Calculated properties

Calculations on Rb2PtTe2 in Immm with r2SCAN+rVV10 yield a constant-volume heat capacity at 50 K of 73.0 J/(mol K), a constant-volume heat capacity at 100 K of 105.5 J/(mol K), a constant-volume heat capacity at 200 K of 119.0 J/(mol K), a constant-volume heat capacity at 298 K of 122.0 J/(mol K), a constant-volume heat capacity at 600 K of 124.0 J/(mol K) and a constant-volume heat capacity at 1000 K of 124.5 J/(mol K).
With PBEsol+DMFT, we obtain for PdV2AsTe in P21/m an electronic specific heat coefficient Cel/T of 13.705 mJ/(mol K²).
With r²SCAN, we obtain for KNa4Cu3F12 in Im-3 an energy above hull (E_hull) of 52 meV atom⁻¹, a cohesion energy of 3.76 eV/atom, an electronic density of states at the Fermi level N(EF) of 0.76 per eV per atom, a band-structure Sommerfeld coefficient γ_band of 36.0 mJ/(mol K²) and a D_calc of 3.53 g/cm^3.
With r²SCAN, we obtain for RhRuO4 in I41md an energy above hull (E_hull) of 7 meV atom⁻¹, a cohesion energy of 4.95 eV/atom, an electronic density of states at the Fermi level N(EF) of 0.41 per eV per atom, a band-structure Sommerfeld coefficient γ_band of 5.82 mJ/(mol K²) and a D_calc of 7.12 g/cm^3.
With PET-OMAD-S (machine-learned potential), we obtain for chalcopyrite magnesium silicon phosphide (MgSiP2) a lowest q = 0 optical phonon frequency ν_opt (minus sign if imaginary) of 111.7 1/cm, an average linear CTE at 300 K of 3.396 10⁻⁶/K, a Grüneisen γ(300 K) of 0.440, a CP(T = 300 K) of 83.64 J/(mol K) and an entropy S at T = 298.15 K of 92.00 J/(mol K).
With PBEsol+DMFT, we obtain for Ni3SbSn2 in P6/mmm an electronic specific heat coefficient Cel/T of 10.248 mJ/(mol K²).
With a learned potential, harmonic, at constant volume, without any electrons' part, on a structure that the potential relaxed and DFT didn't, we obtain for zirconium thallium carbide MAX phase (Zr2TlC) a lattice specific heat Cv at 298 K (harmonic phonons, ML potential) of 84.8 J/(mol K).
Calculations on B2PN in R3m with r²SCAN yield a lowest q = 0 optical phonon frequency ν_opt (minus sign if imaginary) of 307.6 1/cm, an average linear CTE at 300 K of 5.122 10⁻⁶/K, a basal-plane linear expansion coefficient α⊥ at 300 K of 7.081 10⁻⁶/K, a linear thermal expansion coefficient parallel to the c axis at 300 K of 1.203 10⁻⁶/K, a Grüneisen γ(300 K) of 1.399 and a CP(T = 300 K) of 52.32 J/(mol K).